Calculated properties

SbGaF6 [R-3] was studied in DFT-PBEsol, where its cell volume V (hexagonal axes, 24 atoms) equals 353.2 Å³. NaCl-type CdSe was studied in rMS-RPBEl, where its cell volume V (Z = 4) equals 187.4 Å³.